Calculated properties

1. PtNb2Si2 (space group No. 127), Co on the Pt site, 1 in 6: DFT (PBEsol) density of states within about 0.4 eV of the Fermi level 0.552 states/eV per atom
2. Co3CrTa2 (space group No. 166): DFT (PBEsol) density of states within about 0.4 eV of the Fermi level 1.261 states/eV per atom, shear modulus (Hill average) 136.8 GPa, Young's modulus (Hill average) 351.5 GPa, elastic constant C11 475.6 GPa, elastic constant C12 162.0 GPa, elastic constant C13 172.2 GPa
3. Ni6CrW (space group No. 25), -1% uniaxial strain along [010]: DFT (r2SCAN) density of states within about 0.4 eV of the Fermi level 0.828 states/eV per atom, largest spin moment on one atom 2.602 μB
4. Al2CuNiPt2 (space group No. 160), neutral vacancy on the Al sublattice (site 1 of 2), 24-atom cell: hybrid DFT (HSE06) density of states within about 0.4 eV of the Fermi level 0.324 states/eV per atom